DFT results

MgCu3ZnSi (R3m); DFT (r2SCAN); net magnetic moment μ: 0.00 Bohr magnetons per atom
Rh₄V₃Zn (Pmma); DFT (r2SCAN); net magnetic moment μ: 0.00 Bohr magnetons per atom
FeO₆Pb₂Sb (Fm3̄m); LDA+U (remark: not the ground state); net magnetic moment μ: 0.50 Bohr magnetons per atom
AlCrF₆ (R3̄); r²SCAN+U; net magnetic moment μ: 0.38 Bohr magnetons per atom
As₄Fe₃Ni (Pm); DFT (r2SCAN); net magnetic moment μ: 0.23 Bohr magnetons per atom
IrMoO5 (Cmc21); r²SCAN+rVV10 (remark: the magnetic order is undecided); net magnetic moment μ: 0.10 Bohr magnetons per atom
BeSiP2 (C222); DFT (r2SCAN); net magnetic moment μ: 0.00 Bohr magnetons per atom
CoNiRhV (Pmmm), at the lattice parameters of VRhCoPt; DFT (LDA); net magnetic moment μ: 0.18 Bohr magnetons per atom
InO₈V₃ (C2/c); r²SCAN+U; net magnetic moment μ: 0.17 Bohr magnetons per atom
argentic oxide (C2/m); DFT (r2SCAN); net magnetic moment μ: 0.00 Bohr magnetons per atom
O₆Re₂Ti (Pbcn); r²SCAN+U; net magnetic moment μ: 0.00 Bohr magnetons per atom
K₃MnO₉Re₂ (P3̄m1); r²SCAN+U; net magnetic moment μ: 0.27 Bohr magnetons per atom